Computed values

Crystal; Space group; Case; Method; Median heat-carrier MFP [nm]; Median vg of heat-carrying phonons [km s⁻¹]; Median phonon lifetime (heat-carrying modes) [ps]
sodium protactinium sulfide (Na5PaS5); C2/m; temp. 300 K; r2SCAN; 25; 2.2; 10